Simulation summary

Formula  Space group  Method  Remark  Result
cubic GeTe  -  LDA  -  unit cell volume (Z = 4) 203.7 Å³
SrNi2Al5  Immm  r2SCAN  -  unit cell volume (Z = 2) 277.8 Å³
LiHo3Ge2O8F2  C2/c  HSE06  -  unit-cell volume (64 atoms) 780.2 Å³
ZrTaIr6  P4/mmm  PET-MAD-S 1.6 (machine-learned potential)  -  conventional cell volume (Z = 1) 121.2 Å³; volume per atom 15.15 Å³
Ba2Eu2Sb2O  I4/mmm  PBE  -  unit cell volume (14 atoms) 450.1 Å³; volume per atom 32.15 Å³
Sr3CaS3O  P4/mmm  PBEsol  -  cell volume V 189.6 Å³; number of atoms in the cell 8
Nb2ReSe4Te2  P3m1  r²SCAN+rVV10  -  unit-cell volume (Z = 1) 215.4 Å³
CoTi3S6  R-3  r2SCAN  -  cell volume (hexagonal axes, Z = 3) 514.8 Å³
LuTiAl6  P-6m2  r2SCAN  -  cell volume V (8 atoms) 134.7 Å³; volume per atom 16.84 Å³
MoSiC2  R3m  r2SCAN  -  volume of the conventional unit cell (hexagonal axes, Z = 12) 553.4 Å³; volume per atom 11.53 Å³
TiNb3Co7Ag  R3m  PBEsol  -  volume of the unit cell (hexagonal axes, Z = 3) 458.8 Å³
Ti2S2SeTe  P3m1  vdW-DF3-opt2  -  volume of the conventional unit cell (6 atoms) 127.1 Å³
antifluorite K2PtCl6  -  PBEsol  -  unit cell volume (Z = 4) 916.8 Å³; volume per atom 25.47 Å³
Co2NiAl  P4/mmm  HSE06  doubtful: it relaxed to a cell whose proportions differ from the given one's by over 8%  cell volume 46.87 Å³; number of formula units Z 1
Cs2DyErSe4  P-3m1  r²SCAN+rVV10  -  unit cell volume (Z = 1) 251.2 Å³; volume per atom 31.40 Å³
Ti2Tl3  Fdd2  PBEsol  -  conventional cell volume 828.1 Å³; number of atoms in the cell 40
Ag2SbGaTe4  Fmm2  PBEsol  -  unit cell volume 999.4 Å³; number of formula units Z 4
Pr2Te4O11  C2/c  r2SCAN  -  cell volume (68 atoms) 1070 Å³
cubic vacancy-ordered double perovskite Rb2TeI6  -  HSE06  -  unit cell volume (36 atoms) 1655 Å³; volume per atom 45.98 Å³
Cs6OSe2  P-3m1  PET-OMAD-S (machine-learned potential)  -  volume of the unit cell 327.4 Å³; number of atoms in the cell 9; volume per atom 36.38 Å³
BaCuSeF  P4/nmm  PET-OMAD-S (machine-learned potential)  -  conventional cell volume 157.7 Å³; number of atoms in the cell 8
C2H5ClCuO4  P21/c  r²SCAN+rVV10  -  unit-cell volume 519.0 Å³; number of atoms in the cell 52; volume per atom 9.980 Å³
WCo5  Cmmm  TM  -  cell volume (12 atoms) 133.5 Å³
HgAlTlSnBr4  Cm  HSE06  -  unit cell volume 550.9 Å³; number of atoms in the cell 16
Fr2KYCl6  Fm-3m  r²SCAN+rVV10  -  cell volume 1371 Å³; number of formula units Z 4
NiAs-type BaO  -  rigid-ion Morse (force field)  -  cell volume V 83.55 Å³; number of atoms in the cell 4; volume per atom 20.89 Å³
Mg3YLu2Ir2Au  Amm2  PET-MAD-S 1.6 (machine-learned potential)  -  unit cell volume (18 atoms) 364.2 Å³; volume per atom 20.23 Å³
RbKPb2P2  P3m1  r²SCAN+SOC  -  cell volume 193.2 Å³; number of atoms in the cell 6; volume per atom 32.21 Å³
Sc2NbAlC  P4/mmm  PBEsol  -  volume of the conventional unit cell 83.59 Å³; number of formula units Z 1
FeN  I4/mmm  PBEsol  -  cell volume V (4 atoms) 32.31 Å³; volume per atom 8.078 Å³
YWO4  Cmmm  r²SCAN+U  -  volume of the unit cell (Z = 2) 156.8 Å³; volume per atom 13.07 Å³
HfWO4  P4/mmm  MACE-MPA-0 (machine-learned potential)  -  unit cell volume (6 atoms) 64.87 Å³